Computed values

Formula & Space group & System & Theory & Remark & Directionally averaged κL at 300 K from the r2SCAN+U phonon BTE with one element's mass altered [W/m·K] & Largest principal value of the r2SCAN+U BTE lattice thermal conductivity tensor at 300 K after mass substitution on one element [W/m·K] & Smallest principal value of the lattice thermal conductivity tensor at 300 K from the Boltzmann transport equation with r²SCAN+U and a modified mass for one element [W/m·K] & max/min anisotropy of κ_lat at 300 K from the r2SCAN+U phonon BTE with mass substitution on one element & Isotopically pure κ_lat at 300 K (orientational average, phonon BTE, r²SCAN+U, mass substitution on one element) [W/m·K] & r²SCAN+U phonon BTE thermal conductivity in the a direction at 300 K with a modified mass for one atomic species [W/m·K] \\
\hline
Nd2CoPtO6 & P21/c & temperature: 300, grain: 50, mass of: Nd, mass: 45.0 & Boltzmann equation in r2SCAN+U, with Nd's mass set to 45 & without scattering by spins & 6.31 & 6.96 & 5.90 & 1.18 & 6.33 & 6.17 \\